With HSE06, we obtain for a random solid solution of Cu2ZnGeS3Se in I-42m a theoretical bowing parameter b of the energy gap of 0.14 eV.
Calculations on MgZr2Ir3 in P4/mmm with r2SCAN yield a Zr quadrupolar coupling magnitude of 3.43 MHz and a highest pure quadrupole resonance frequency of zirconium of 1.03 MHz.
With r2SCAN+rVV10, we obtain for GeAs2Se4 in R-3m a monolayer thickness excluding van der Waals radii of 9.69 Å, a layer strain upon isolation from the bulk of -0.3 %, a bulk interlayer spacing of 12.57 Å and a shortest interatomic distance between layers of 3.64 Å.
Calculations on TiRhAg2 in I4/mmm (under 4.5 GPa) with HSE06 yield a wavenumber of the lowest-lying optical phonon at the Brillouin zone centre (negative if imaginary) of -44.12 1/cm.
Calculations on CaPbOPo in P4/nmm with mBJ yield a theoretical electronic band gap of 1.75 eV.
Calculations on holes in CaO2 in C2/c with HSE06 + SOC yield a thermoelectric power at 600 K and a carrier density of 1e+18 cm⁻³ of 652 μV K⁻¹, a thermoelectric power at 600 K and a carrier density of 1e+19 cm⁻³ of 454 μV K⁻¹, a thermoelectric power at 600 K and a carrier density of 1e+20 cm⁻³ of 261 μV K⁻¹ and a thermoelectric power at 600 K and a carrier density of 1e+21 cm⁻³ of 111 μV K⁻¹.
Calculations on CoMo3 in Immm (-0.5% [001] uniaxial strain) with r2SCAN yield a maximum distance from Co to its first-shell neighbors of 3.147 Å.
With r2SCAN, we obtain for H at an interstitial site adjacent to a Ca-for-Y substitution (H(i)–Ca(Y)) in cubic Y2O3 in Ia-3 an ε(2-/0) − Ev of 3.04 eV.
Calculations on YCu5Al7 in Imm2 with r2SCAN yield a bulk modulus of 120 GPa.
Calculations on LiVTiSe4 in Cm with PBEsol yield a length of lattice vector a of 14.04 Å, a cell parameter along the b axis of 3.468 Å, a lattice constant c of 6.055 Å, a D_calc of 5.211 g/cm³, a mean distance to the closest neighbouring atom of 2.528 Å and an angle between the a and c axes of the conventional cell of 114.4 degrees.
With r2SCAN, we obtain for NbGe6 in Cmcm a D_calc of 6.27 g/cm³, a decomposition energy ΔEd (compound minus competing phases) of 122 meV per atom, an energy of cohesion of 4.26 eV atom⁻¹ and a density of states at the Fermi level of 0.24 per eV per atom.
With r2SCAN, we obtain for La4RuAl in C2/c a La-5d N(EF) per eV per La atom of 1.12, a La-4f N(EF) per eV per La atom of 0.11, a Ru-4d N(EF) per eV per Ru atom of 0.46 and an Al-3p N(EF) per eV per Al atom of 0.49.
Calculations on RuZn8 in I4/mmm with r2SCAN yield an elastic stiffness C11 of 158 GPa, an elastic stiffness C12 of 82.7 GPa, an elastic stiffness C13 of 108 GPa, an elastic stiffness C33 of 141 GPa, an elastic stiffness C44 of 67.4 GPa and an elastic stiffness C66 of 34.4 GPa.
With r2SCAN, we obtain for GaAs (001) covered by Pt2Ge an interface energy E_int of 0.56 J/m2.
With r2SCAN, we obtain for LaNi5In7 in Imm2 an electronic DOS at the Fermi energy of 0.53 per eV per atom.
Calculations on ErZn12 in I4/mmm with r2SCAN yield an electron-phonon resistivity at 300 K of 10.0 μΩ cm.